Simulation summary

compound	space group	functional	result
Lu2Sc4WN8	Cm	DFT-r2SCAN	unit-cell volume (30 atoms) 373.2 Å³
LaTiAl$_2$O$_6$	#123	SevenNet-l3i5 (machine-learned potential)	volume of the conventional unit cell 101.8 Å³; number of atoms in the cell 10; volume per atom 10.18 Å³